Simulation summary

Within DFT-r2SCAN, GaMoZn2 in P4/mmm, #123 is found to have a density of states within about 0.2 eV of the Fermi level of 0.587 states/eV per atom, a mean Fermi velocity of 3.627 10⁵ m/s, a Drude plasma energy (mean over directions) of 4.880 eV, a Drude plasma energy (in the basal plane) of 5.215 eV, a Drude plasma energy (along c) of 4.131 eV and a resistivity times mean free path, ρλ (mean over directions) of 12.53 10⁻¹⁶ Ω m².

Pd8Ga2Bi in C2/m was studied in DFT-r2SCAN, where its colour CIELAB (L*) equals 81, its colour CIELAB (a*) equals 0.00, its colour CIELAB (b*) equals 6 and its colour CIELAB (C*) equals 6.

Within r2SCAN+rVV10, Cl2ORa2 in Ibam, #72 is found to have a mean electron effective mass of 0.38 electron masses.

Within r2SCAN+rVV10, AsGe3La8Te4 in R-3m, #166 is found to have an elastic constant (C11) of 106 GPa, an elastic constant (C12) of 31.2 GPa, an elastic constant (C13) of 43.6 GPa, an elastic constant (C33) of 91.3 GPa, an elastic constant (C44) of 49.2 GPa and an elastic constant (C14) of -19.2 GPa.

Within SG4, AuBa4 in Pm-3m, #221 is found to have a lowest optical phonon at the zone centre (negative if imaginary) of 35.31 cm⁻¹.

Within revPBE+D3, In3Lu5 in P63/mcm, #193 is found to have a lattice constant a of 8.783 Å and a lattice constant c of 6.251 Å.

ordered In0.75Al0.25Te in Pmn21, #31 was studied in r2SCAN+rVV10, where its field gradient Vzz (Al) equals 1.06 ×10²¹ V/m², its field gradient's asymmetry (Al) equals 0.33, its quadrupole coupling size (Al) equals 3.76 MHz and its highest NQR line (Al) equals 1.10 MHz.

Within r2SCAN+U, Na3CoCr3O8 in R-3m is found to have an energy above hull of 52 meV/atom and a density of 4.29 g/cm³.

Within SevenNet-0 (machine-learned potential), B2 InRh (-3% biaxial strain in the (001) plane, other dimensions held) is found to have a lowest optical phonon at the zone centre (negative if imaginary) of 173.4 cm⁻¹.

Within DFT-r2SCAN, Ti2S3 in C2/m is found to have a bulk modulus of 85 GPa.

C2N3Ti2W3 in P-6m2, #187 was studied in DFT-PBEsol, where its formation energy equals -0.66 eV per atom.

Within DFT-r2SCAN, ZrPd3In2 in P4/mmm is found to have a reflectance (450 nm) of 42 %, a reflectance (550 nm) of 53 %, a reflectance (633 nm) of 62 % and a reflectance (650 nm) of 63 %.